With PBE, we obtain for C15 ScIr2 a unit-cell volume of 406.2 Å³ and a number of atoms in the cell of 24. With r2SCAN, we obtain for Y3PtO [#63] a unit cell volume (20 atoms) of 413.8 Å³. Calculations on Sr2CdPBi [P21/m] with MACE-MPA-0 (machine-learned potential) yield a unit cell volume (10 atoms) of 340.0 Å³. With r2SCAN, we obtain for Sr4Bi2O [I4/mmm] a cell volume V (14 atoms) of 444.1 Å³. With PET-OMat-S (machine-learned potential), we obtain for ordered Cd0.2Hg0.4Zn0.4S [#8] a conventional cell volume of 477.3 Å³ and a number of atoms in the cell of 20. With HISS+SOC, we obtain for HfZr2N2 [#71] a conventional cell volume of 142.2 Å³ and a number of formula units Z of 2. With MACE-MPA-0+D3(BJ) (machine-learned potential), we obtain for Bi3SbTe6 [#6] a unit cell volume (10 atoms) of 333.5 Å³. With r2SCAN, we obtain for Ta4MoSb2 [#139] a conventional cell volume of 259.1 Å³ and a number of formula units Z of 2.